Simulation summary

Q: What does r2SCAN give for MgAg2Au in I-4m2?
A: The volume is 17.4 Å³/atom.